[r2SCAN] ZrRhIrIn in F-43m, No. 216: states at the Fermi level = 0.69 per eV per atom
[r2SCAN] ZnAuSb in P6_3mc, No. 186, +1.5% biaxial strain in the (0001) plane: density of states within about 0.2 eV of the Fermi level = 0.310 states/eV per atom